Simulation summary

Ti4GeSi (P4/mcc) by DFT (r2SCAN) → unit-cell volume (12 atoms) 189.4 Å³, volume per atom 15.79 Å³
Sc4Pd4AgAu3 (Imm2) by PET-MAD-S 1.6 (machine-learned potential) → volume of the unit cell 421.8 Å³, number of formula units Z 2
FePt5Sb (P4/mmm) by DFT (r2SCAN) → cell volume 116.9 Å³, number of atoms in the cell 7
In3Al4AsBi6 (R3m) by PET-OMAD-S (machine-learned potential) → conventional cell volume (hexagonal axes) 1388 Å³, number of atoms in the cell 42, volume per atom 33.04 Å³
rock-salt SnS (Fm-3m) by DFT-PBEsol → cell volume (8 atoms) 188.2 Å³
EuMgGa3 (I-4m2) by DFT (r2SCAN) → cell volume 210.1 Å³, number of formula units Z 2
Cu4SiGeTe6 (Cm) by PET-OMat-S (machine-learned potential) → volume of the unit cell (24 atoms) 649.6 Å³, volume per atom 27.07 Å³
WRhAl (P3112) by DFT-PBEsol → unit cell volume 129.9 Å³, number of formula units Z 3, volume per atom 14.43 Å³
BaLa4Cr4TiO15 (C2/c) by r²SCAN+U → unit cell volume 1195 Å³, number of formula units Z 4
SrCd6Zn4 (P-6m2) by hybrid DFT (HSE06) → conventional cell volume 238.0 Å³, number of formula units Z 1
Ca2MgIn3Zn4 (C222) by hybrid DFT (HSE06) → conventional cell volume 457.5 Å³, number of formula units Z 2
Lu4SnC2As (P-6m2) by DFT (r2SCAN) → unit cell volume (Z = 1) 156.4 Å³, volume per atom 19.55 Å³